| compound | symmetry | functional | rms displacement at 298 K (Ba, a) [Å] | rms displacement at 298 K (Ba, b) [Å] | rms displacement at 298 K (Ba, c) [Å] | rms displacement at 298 K (Ge, a) [Å] | rms displacement at 298 K (Ge, b) [Å] | rms displacement at 298 K (Ge, c) [Å] |
|---|---|---|---|---|---|---|---|---|
| Ba2GeO4 | P21/m, No. 11 | r²SCAN | 0.107 | 0.151 | 0.094 | 0.091 | 0.104 | 0.092 |